DFT results

formula, symmetry, case, method, remark, result, lab value
monoclinic C7H6K3N3O4PbS3, "P2_1/m, #11", -, r²SCAN+rVV10 shifted to the HSE06 gap, -, onset of direct absorption at 1 per μm 4.78 eV; calculated onset above band gap 0.06 eV; onset of direct absorption at 10 per μm 5.06 eV; direct absorption at 589 nm 0.00 per μm; efficiency of an ideal solar cell 0.5 μm thick by direct absorption 0.0 %, -
tetragonal cadmium indium sulfide, "I-42m, #121", -, TM, -, calculated smallest direct gap 1.511 eV, "CdIn2S4 (Fd-3m): smallest direct gap 2.47 eV (300 K, photovoltaic effect)"
monoclinic aluminum thiophosphate, "C2/m, #12", "2D sheet, 2 ML", r²SCAN+D3(BJ), -, cleavage energy 0.31 J/m², -
monoclinic C6H4ClNO, "P2_1, #4", biaxially strained by +2% in the (100) plane, rev-vdW-DF2, doubtful, mean electron mass 3.95 electron masses, -